Simulation summary

Compound; Symmetry; Functional; Remark; Result
Ba2HoRuO6; Fm-3m; r2SCAN and HSE06; -; static dielectric constant 25.2
LaCrH6; R-3m; DD-r2SCANH; not the ground state; computed band gap 1.93 eV